Calculated properties

RbK2H2F in I4/mmm, neutral Rb-on-K antisite, 30-atom cell, from the pure elements; DFT-PBEsol; formation energy 0.09 eV
CaYSe2F in P4/nmm, neutral Y-on-Ca antisite, 30-atom cell, from the pure elements; DFT-PBEsol; formation energy -1.24 eV
In₂LaKCl₆ in R3, neutral interstitial H (Hᵢ), pure-element reservoirs, 30-atom supercell; r2SCAN+rVV10 (remark: doubtful: it includes the strain energy of another functional's geometry); formation energy 1.42 eV
Si₃As₄ in P4̄3m, neutral missing As atom (V_As), 28-atom cell, As-rich growth conditions; DFT-r2SCAN; formation energy 2.51 eV
ordered WGe₀.₅Si₁.₅ in P2₁/m, neutral missing Si atom (V_Si) (site 1 of 3), pure-element reservoirs, 24-atom supercell; PET-OMat-S (machine-learned potential); formation energy 1.96 eV
Mo₃TiTe₈ in Cm, neutral Ti-on-Mo antisite defect (Ti_Mo) (site 2 of 2), pure-element reservoirs, 24-atom supercell; MACE-MPA-0 (machine-learned potential) (remark: doubtful: it includes the strain energy of another functional's geometry); formation energy -1.12 eV
Zr4ZnO2 in P21/m, neutral Zn vacancy, 28-atom cell, from the pure elements; r2SCAN+D3(BJ)-ATM; formation energy 1.52 eV
SnPb₇S₈ in P4/mmm, neutral missing Pb atom (V_Pb) (site 1 of 4), pure-element reservoirs, 32-atom supercell; r2SCAN+rVV10 (remark: doubtful: a reported test of magnetic order or of stability may not show what is said of it); formation energy 2.46 eV
InSc₂N₃ in Pmmm, neutral missing Sc atom (V_Sc) (site 2 of 3), pure-element reservoirs, 48-atom supercell; r2SCAN+D3(BJ)-ATM; formation energy 9.84 eV
SrGe₂I₆, neutral missing I atom (V_I) (next to 3 Ge) in a sheet, pure-element reservoirs, 27-atom supercell; GAM (remark: doubtful: it includes the strain energy of another functional's geometry); formation energy 1.98 eV
Cu2MnSiSe4 in Pmn21, neutral Se vacancy, site 2a at 0 0.65 0.62, Se-rich; DFT-r2SCAN; formation energy 2.89 eV
GaAgSc in P6̄m2, neutral Ag-on-Ga antisite defect (Ag_Ga), pure-element reservoirs, 36-atom supercell; r2SCAN+SOC; formation energy 1.12 eV